Task: estimate the OFR2 result for trigonal MoHf2C3 (P3m1, no. 156).
Answer: cell volume V 87.43 Å³, number of formula units Z 1 and volume per atom 14.57 Å³

Task: estimate the r2SCAN+rVV10 result for KAuSnS4 (P-1).
Answer: cell volume V 427.6 Å³ and number of atoms in the cell 14

Q: What does CAM-B3LYP give for tetragonal AgTl4AlSe8 (P-42m, no. 111)?
A: The cell volume V is 426.3 Å³ and the number of atoms in the cell is 14.

Task: estimate the PET-OMAD-S (machine-learned potential) result for tetragonal HfNbTi2N4 (I4/mmm, no. 139).
Answer: cell volume V 163.5 Å³ and number of atoms in the cell 16

Q: What does GGA-PBE give for monoclinic Ni3Al2Sb2 (Cm, no. 8)?
A: The cell volume V (14 atoms) is 227.5 Å³.

Q: What does r²SCAN give for hexagonal Ca3Ag3SiP2 (P-62m, no. 189)?
A: The cell volume V is 180.2 Å³ and the number of formula units Z is 1.

Q: What does GGA-PBEsol give for tetragonal NaScW2O8 (I-4, no. 82)?
A: The cell volume V (24 atoms) is 275.8 Å³.

Q: What does r²SCAN give for orthorhombic Ge3O4 (Pbam, no. 55)?
A: The cell volume V (14 atoms) is 181.7 Å³.

Task: estimate the PET-OMAD-S+D3(BJ) (machine-learned potential) result for trigonal Mo3S3Se2Te (P3m1, no. 156).
Answer: cell volume V 161.8 Å³ and number of atoms in the cell 9

Q: What does GGA-PBEsol give for SrCuGe2 (Cmcm)?
A: The cell volume V (16 atoms) is 323.3 Å³.

Q: What does optB86b-vdW give for tetragonal TiCrN (P4/nmm, no. 129)?
A: The cell volume V (6 atoms) is 61.61 Å³ and the volume per atom is 10.27 Å³.

Task: estimate the r²SCAN result for tetragonal Mg4In10Ga (I4/m, no. 87).
Answer: cell volume V (30 atoms) 786.6 Å³

Q: What does GGA-PBEsol give for GaVC2 (R3m)?
A: The cell volume V (hexagonal axes) is 145.0 Å³ and the number of atoms in the cell is 12.

Q: What does r²SCAN give for cubic LiLa2In (Fm-3m, no. 225)?
A: The cell volume V (Z = 4) is 488.8 Å³.

Task: estimate the r²SCAN result for orthorhombic Ca3MnC (Pmmm, no. 47).
Answer: cell volume V (5 atoms) 140.0 Å³

Q: What does GGA-PBEsol give for rhombohedral CuPaCl6 (R-3, no. 148)?
A: The cell volume V (hexagonal axes, 24 atoms) is 609.1 Å³.

Task: estimate the GGA-PBEsol result for tetragonal Ca2CdH6 (I4/mmm, no. 139).
Answer: cell volume V 196.0 Å³ and number of atoms in the cell 18

Q: What does GGA-PBEsol give for cubic gold (Au) (Fm-3m, no. 225)?
A: The cell volume V (4 atoms) is 67.99 Å³ and the volume per atom is 17.00 Å³.

Task: estimate the optB88-vdW result for monoclinic InSb3STe5 (Cm, no. 8).
Answer: cell volume V (20 atoms) 658.9 Å³ and volume per atom 32.95 Å³

Q: What does r²SCAN give for orthorhombic In2CrS4 (Imma, no. 74)?
A: The cell volume V is 611.2 Å³ and the number of formula units Z is 4.

Task: estimate the HSE06 result for rhombohedral Mg4ZnS5 (R3m, no. 160).
Answer: cell volume V (hexagonal axes) 664.1 Å³, number of atoms in the cell 30 and volume per atom 22.14 Å³

Task: estimate the GGA-PBE result for hexagonal calcium telluride (CaTe) (P63/mmc, no. 194).
Answer: cell volume V (Z = 2) 132.5 Å³ and volume per atom 33.12 Å³

Task: estimate the r2SCAN+D3(BJ) result for orthorhombic WRu6Ti5 (Cmmm, no. 65).
Answer: cell volume V (24 atoms) 342.3 Å³

Task: estimate the PET-MAD-S 1.6 (machine-learned potential) result for trigonal Cd2Be6S5Te3 (P3m1, no. 156).
Answer: cell volume V 317.7 Å³, number of formula units Z 1 and volume per atom 19.86 Å³